| Crystal | Symmetry | Theory | Remark | Result |
|---|---|---|---|---|
| hexagonal Ga2 Y1 | P6/mmm | DFT-LDA | - | volume of the conventional unit cell 58.94 Å³; number of formula units Z 1 |
| monoclinic La8 Pt2 S1 Se2 Te3 | C2/m | PET-MAD-S 1.6 (machine-learned potential) | - | volume of the conventional unit cell 968.7 Å³; number of atoms in the cell 32 |
| CsLiTa2O6 | Fm-3m | MACE-MPA-0+D3(BJ) (machine-learned potential) | - | volume of the conventional unit cell 527.2 Å³; number of atoms in the cell 40 |
| trigonal Al5 As2 Ga1 N4 | P31m | DFT-LDA | - | volume of the conventional unit cell 164.9 Å³; number of formula units Z 1; volume per atom 13.75 Å³ |
| AgAuPdSn | Pmn21 | MACE-MPA-0 (machine-learned potential) | - | volume of the conventional unit cell 146.8 Å³; number of atoms in the cell 8 |
| orthorhombic Ag1 Al3 Cu1 Pt1 | Pmm2 | HISS | - | volume of the conventional unit cell 103.5 Å³; number of atoms in the cell 6 |
| tetragonal Au3 La1 Li2 | P4/mmm | SevenNet-l3i5 (machine-learned potential) | - | volume of the conventional unit cell (6 atoms) 117.0 Å³ |
| monoclinic As1 P3 Si2 Zn2 | C2 | r2SCAN meta-GGA | - | volume of the conventional unit cell 312.0 Å³; number of atoms in the cell 16 |
| orthorhombic Ag1 Bi3 Cl2 O4 | Amm2 | r2SCAN meta-GGA | - | volume of the conventional unit cell 368.4 Å³; number of atoms in the cell 20; volume per atom 18.42 Å³ |
| monoclinic Hf2 Nb1 Te6 | C2/m | optB88-vdW | - | volume of the conventional unit cell (18 atoms) 563.4 Å³ |
| tetragonal Be1 Cu2 Ge1 S4 | I4̄2m | HSE06 hybrid DFT | - | volume of the conventional unit cell 277.1 Å³; number of formula units Z 2; volume per atom 17.32 Å³ |
| tetragonal Ag1 Al1 Cd2 O4 | I4̄2m | HSE06 hybrid DFT | - | volume of the conventional unit cell 230.5 Å³; number of atoms in the cell 16; volume per atom 14.41 Å³ |
| CaMnO3 | Pm-3m | r2SCAN meta-GGA | - | volume of the conventional unit cell 51.79 Å³; number of formula units Z 1 |
| tetragonal As1 Se1 U1 | I4/mmm | SevenNet-l3i5 (machine-learned potential) | - | volume of the conventional unit cell 263.5 Å³; number of formula units Z 4 |
| trigonal Br6 K1 Pa1 Tl1 | P3̄1c | r2SCAN+rVV10 | - | volume of the conventional unit cell (Z = 2) 700.0 Å³ |
| trigonal Bi1 F1 S1 | P3m1 | r2SCAN+rVV10 | - | volume of the conventional unit cell 60.03 Å³; number of atoms in the cell 3; volume per atom 20.01 Å³ |
| orthorhombic Co6 Ga5 Ge1 | Cmmm | r2SCAN meta-GGA | - | volume of the conventional unit cell 280.6 Å³; number of formula units Z 2; volume per atom 11.69 Å³ |
| Al3BN2Sb2 | P3m1 | optB86b-vdW | - | volume of the conventional unit cell (8 atoms) 132.0 Å³ |
| tetragonal Fe2 In1 Si1 | P4/mmm | MS-B86bl | - | volume of the conventional unit cell (4 atoms) 50.75 Å³ |
| wurtzite InN | P63mc | TPSS | - | volume of the conventional unit cell (4 atoms) 64.01 Å³; volume per atom 16.00 Å³ |
| cubic Li1 Zn1 | Pm3̄m | SevenNet-l3i5 (machine-learned potential) | - | volume of the conventional unit cell 29.64 Å³; number of formula units Z 1 |
| tetragonal Fe1 Ru5 Si4 | P4/mmm | DFT (PBEsol) | not the ground state | volume of the conventional unit cell (10 atoms) 123.9 Å³ |
| monoclinic Al17 N3 O21 | Cm | r2SCAN+rVV10 | - | volume of the conventional unit cell 747.8 Å³; number of atoms in the cell 82 |
| PdPtAu7 | P-31m | EAM (force field) | - | volume of the conventional unit cell 297.0 Å³; number of formula units Z 2; volume per atom 16.50 Å³ |
| trigonal Co6 Ga2 Ge1 Mn3 | P3̄m1 | MACE-MPA-0 (machine-learned potential) | - | volume of the conventional unit cell 141.8 Å³; number of formula units Z 1 |
| rhombohedral Al1 Nb3 Sn1 W3 | R3 | r2SCAN meta-GGA | - | volume of the conventional unit cell (hexagonal axes, 24 atoms) 406.8 Å³ |
| monoclinic Na1 O4 V2 | C2/c | SCAN | - | volume of the conventional unit cell (28 atoms) 325.1 Å³; volume per atom 11.61 Å³ |
| Ta2V2CrRh | P-1 | PET-OMat-S (machine-learned potential) | - | volume of the conventional unit cell 179.1 Å³; number of formula units Z 2 |
| orthorhombic B3 C2 Co3 Re2 | Imm2 | DFT (PBE) | - | volume of the conventional unit cell 182.2 Å³; number of formula units Z 2; volume per atom 9.110 Å³ |
| trigonal Ca5 P4 Sr1 | P3̄m1 | LAK | - | volume of the conventional unit cell 278.1 Å³; number of formula units Z 1 |
| LiAgS | Cmme | DFT (PBEsol) | - | volume of the conventional unit cell 221.7 Å³; number of atoms in the cell 12 |
| tetragonal C1 Cr1 Ti1 V1 | P4/nmm | r2SCAN meta-GGA | - | volume of the conventional unit cell (8 atoms) 94.72 Å³; volume per atom 11.84 Å³ |